crystal; space group; functional; remark; result
LaMg (100)/K2HgO2 (001); -; r²SCAN+rVV10; this method failed a lab check: work of separation; work of separation 3.18 J/m²
Ag2BaS3SnTe; P1; r²SCAN+rVV10; -; "field gradient Vzz (Ba) 2.59 ×10²¹ V/m²; field gradient's asymmetry (Ba) 0.69; quadrupole coupling size (Ba) 14.8 MHz; highest NQR line (Ba) 7.97 MHz; field gradient Vzz (Sn) 2.34 ×10²¹ V/m²; field gradient's asymmetry (Sn) 0.67"